Calculated properties

When ordered AgIn0.5Ga0.5Te2 in I-4, #82 is calculated with r2SCAN, the conventional cell volume (16 atoms) is 518.0 Å³.
When Pb3HgF8 in Pm-3m, #221 is calculated with r2SCAN, the conventional cell volume is 197.2 Å³ and the number of formula units Z is 1.
When CaPtP in P6_3/mmc, #194 is calculated with PBEsol, the conventional cell volume is 117.4 Å³ and the number of atoms in the cell is 6.
We ran rVV10 on MgPSe3 in R-3, #148 and found that its conventional cell volume (hexagonal axes) is 732.6 Å³, its number of atoms in the cell is 30 and its volume per atom is 24.42 Å³.
When (AsCl3)3(Cl2) in Cm, #8 is calculated with r²SCAN+rVV10, the conventional cell volume (28 atoms) is 884.0 Å³ and the volume per atom is 31.57 Å³.
We ran PBEsol on CoMnCSe in Pmn2_1, #31 and found that its conventional cell volume (8 atoms) is 95.99 Å³.
We ran PBE on MgZnO2 in P-4m2 and found that its conventional cell volume (4 atoms) is 48.99 Å³.
We ran r2SCAN on ZrRhP in Pnma, #62 and found that its conventional cell volume (12 atoms) is 183.4 Å³.
We ran rev-vdW-DF2 on HfSn2Se6 in C2/m and found that its conventional cell volume is 479.0 Å³, its number of atoms in the cell is 18 and its volume per atom is 26.61 Å³.
When Hf2CrPd in Fm-3m, #225 is calculated with HSE06, the conventional cell volume (Z = 4) is 274.9 Å³.
We ran r2SCAN on TiTaS in Pmm2 and found that its conventional cell volume is 387.4 Å³ and its number of atoms in the cell is 24.
We ran GFN1-xTB (tight binding) on ordered MoS0.25Se1.75 in Cm, #8 (remark: doubtful: it relaxed to a cell whose proportions differ from the given one's by over 8%) and found that its conventional cell volume is 479.1 Å³ and its number of atoms in the cell is 24.
We ran PBEsol on Hf3CN in R3m and found that its conventional cell volume (hexagonal axes) is 210.6 Å³ and its number of formula units Z is 3.
We ran rev-vdW-DF2 on WTeSe in R3m, #160 and found that its conventional cell volume (hexagonal axes, Z = 6) is 415.3 Å³ and its volume per atom is 23.07 Å³.
When Be4CdS5 in I-4m2, #119 is calculated with LDA, the conventional cell volume (Z = 2) is 309.6 Å³.
When Ti6ZnGa in Pm-3, #200 is calculated with SCAN, the conventional cell volume (Z = 1) is 126.2 Å³ and the volume per atom is 15.78 Å³.
When Co2Cu5Al in R-3m, #166 is calculated with MACE-MPA-0 (machine-learned potential), the conventional cell volume (hexagonal axes) is 290.7 Å³ and the number of atoms in the cell is 24.
When β-HgS in F-43m is calculated with Stillinger-Weber (force field), the conventional cell volume is 201.0 Å³, the number of atoms in the cell is 8 and the volume per atom is 25.13 Å³.
We ran SevenNet-0 (machine-learned potential) on MgSnZnO3 in P3m1 and found that its conventional cell volume is 184.9 Å³, its number of atoms in the cell is 12 and its volume per atom is 15.41 Å³.
When Li2ClI in I-42d is calculated with PBEsol, the conventional cell volume is 407.0 Å³, the number of formula units Z is 4 and the volume per atom is 25.44 Å³.
We ran r2SCAN on ZrIrB2 in Pnma and found that its conventional cell volume is 186.7 Å³, its number of atoms in the cell is 16 and its volume per atom is 11.67 Å³.
When CuAl3 in I4/mmm, #139 is calculated with PBE, the conventional cell volume (Z = 2) is 122.0 Å³.
When SrNp2F11 in Ibam, #72 is calculated with r2SCAN, the conventional cell volume (56 atoms) is 1009 Å³.
When GeSSe in P3m1, #156 is calculated with LDA, the conventional cell volume (Z = 1) is 60.09 Å³.
We ran r2SCAN on Rb3Pd9Ge4Si2 in Cmcm, #63 and found that its conventional cell volume (72 atoms) is 1374 Å³.
When Sn2Cd2SeTe3 in R-3m is calculated with PBEsol, the conventional cell volume (hexagonal axes) is 665.2 Å³, the number of atoms in the cell is 24 and the volume per atom is 27.71 Å³.
We ran OFR2 on Ir2Au in I4/mmm, #139 and found that its conventional cell volume (Z = 2) is 91.18 Å³ and its volume per atom is 15.20 Å³.
When Hf3Pd4Sb4 in I-42m, #121 is calculated with r2SCAN, the conventional cell volume is 497.9 Å³, the number of formula units Z is 2 and the volume per atom is 22.63 Å³.
When Mg7Fe2O9 in C2/m, #12 is calculated with r²SCAN+U, the conventional cell volume is 342.7 Å³ and the number of atoms in the cell is 36.
When V9O21(PO4) in I-4, #82 is calculated with r2SCAN, the conventional cell volume (Z = 2) is 794.5 Å³ and the volume per atom is 11.35 Å³.
When YbMnO2 in R-3m is calculated with PBE (remark: not the ground state), the conventional cell volume (hexagonal axes, Z = 3) is 144.6 Å³.
When CsAg5Te3 in P4_2/mnm, #136 is calculated with optB88-vdW, the conventional cell volume (Z = 4) is 1000 Å³.